* AgBa2GaO4 (P4/mmm): r2SCAN+rVV10 cell volume (Z = 1) 129.6 Å³, volume per atom 16.20 Å³
* FeO6RuSb2 (P4/mmm): GGA-PBEsol conventional cell volume 115.9 Å³, number of atoms in the cell 10, volume per atom 11.59 Å³
* CHf2N3Ti2 (Pmm2): PET-OMAD-S (machine-learned potential) unit cell volume 84.66 Å³, number of atoms in the cell 8
* Pd4Pt5Bi (I4/mmm): r2SCAN+rVV10 unit cell volume 630.4 Å³, number of atoms in the cell 40
* Ca4CePa3N8 (R-3m): r²SCAN unit cell volume (hexagonal axes) 747.8 Å³, number of formula units Z 3
* ordered AlP0.5Sb0.5 (Cm): GGA-PBE cell volume V 401.1 Å³, number of atoms in the cell 16, volume per atom 25.07 Å³
* copper selenophosphate (Cu3PSe4) (P-43m): HSE unit cell volume 166.5 Å³, number of atoms in the cell 8
* Heusler Pd2SnZr: PET-MAD-S 1.6 (machine-learned potential) unit cell volume (16 atoms) 285.7 Å³, volume per atom 17.85 Å³